DFT results

Mo2NiPt3 (space group Pmmn, no. 59) was studied in DFT-r2SCAN, where its mass per unit volume equals 16.02 g/cm³, its formation energy ΔE_cp relative to the most competing phases equals 34 meV/atom, its atomization energy per atom equals 5.77 eV per atom and its density of states at the Fermi level equals 0.62 per eV per atom. a-B0.55Zr0.21Si0.18Al0.06OxNy (N/(N+O) = 0.39) was studied in r2SCAN+rVV10 (remark: a learned potential made the glass), where its mass density ρ_m equals 3.209 g/cm³, its modulus of elasticity in tension equals 110.401 GPa, its ⟨CN_cation⟩ equals 3.947, its bond length averaged over all bonds equals 1.740 Å and its formation energy equals -2.157 eV per atom. Within DFT-r2SCAN, Pd11Ag24Te (space group P1, no. 1) is found to have a mass per unit volume of 10.78 g/cm³, a formation energy ΔE_cp relative to the most competing phases of 16 meV/atom, an atomization energy per atom of 3.31 eV per atom and a density of states at the Fermi level of 0.31 per eV per atom. AgCuCdSnSe4 (space group I-4) was studied in r2SCAN+rVV10, where its mass per unit volume equals 5.79 g/cm³, its formation energy ΔE_cp relative to the most competing phases equals 13 meV/atom and its atomization energy per atom equals 3.27 eV per atom. Within DFT-r2SCAN, Sr4Bi2Te (space group I-42d) is found to have a mass per unit volume of 5.75 g/cm³, a formation energy ΔE_cp relative to the most competing phases of -16 meV/atom and an atomization energy per atom of 3.40 eV per atom. Within DFT-r2SCAN, SrGeN (space group P4/nmm) is found to have a mass per unit volume of 5.19 g/cm³, a formation energy ΔE_cp relative to the most competing phases of 55 meV/atom, an atomization energy per atom of 4.16 eV per atom and a density of states at the Fermi level of 0.20 per eV per atom. NiPt7 (space group Fm-3m) was studied in DFT-r2SCAN, where its mass per unit volume equals 19.90 g/cm³, its formation energy ΔE_cp relative to the most competing phases equals 5 meV/atom and its atomization energy per atom equals 5.58 eV per atom. Within r2SCAN+rVV10, a-Ta0.63La0.21Hf0.16O2.21 (remark: a learned potential made the glass) is found to have a mass density ρ_m of 7.674 g/cm³, a modulus of elasticity in tension of 93.013 GPa, a ⟨CN_cation⟩ of 6.226, a bond length averaged over all bonds of 2.125 Å and a formation energy of -3.307 eV per atom. Within DFT-r2SCAN, Ba4CoFeN4 (space group Cm, no. 8) is found to have a mass per unit volume of 5.76 g/cm³, a formation energy ΔE_cp relative to the most competing phases of 78 meV/atom and an atomization energy per atom of 4.28 eV per atom. Bi13Te12Se4Cl8 (space group R-3m, no. 166) was studied in r2SCAN+rVV10, where its mass per unit volume equals 6.66 g/cm³, its formation energy ΔE_cp relative to the most competing phases equals 28 meV/atom, its atomization energy per atom equals 2.85 eV per atom and its density of states at the Fermi level equals 0.15 per eV per atom. Within DFT-r2SCAN, Cu2InBSe4 (space group I-42m, no. 121) is found to have a mass per unit volume of 5.79 g/cm³, a formation energy ΔE_cp relative to the most competing phases of 47 meV/atom and an atomization energy per atom of 3.66 eV per atom. Within DFT-r2SCAN, TaMnRu2 (space group P4/mmm, no. 123) is found to have a mass per unit volume of 12.39 g/cm³, an avg. NN distance r_NN of 2.672 Å, a cell parameter a of 4.306 Å, a unit-cell edge length c of 3.166 Å and a Ta-site bond length averaged over the 14 nearest neighbours of 2.849 Å. AgGa2PTe2 (space group I-4m2, no. 119) was studied in DFT-r2SCAN, where its mass per unit volume equals 5.502 g/cm³, its avg. NN distance r_NN equals 2.547 Å, its cell parameter a equals 4.121 Å, its unit-cell edge length c equals 18.96 Å and its P-site bond length averaged over the 4 nearest neighbours equals 2.428 Å. Within DFT-r2SCAN, amorphous Co54B26Fe20 (remark: a learned potential made the glass) is found to have a dens. of 7.93 g/cm³. PrH3 (space group C2/m, no. 12) was studied in DFT-PBEsol, where its mass per unit volume equals 5.92 g/cm³ and its formation energy ΔE_cp relative to the most competing phases equals 7 meV/atom. As measured, PrH3 (fcc, Fm-3m) has a density of 5.56 g/cm³. Within DFT-r2SCAN, Sc2AlB2 (space group Cmmm, no. 65) is found to have a mass per unit volume of 3.42 g/cm³, a formation energy ΔE_cp relative to the most competing phases of 41 meV/atom, an atomization energy per atom of 5.49 eV per atom and a density of states at the Fermi level of 0.26 per eV per atom.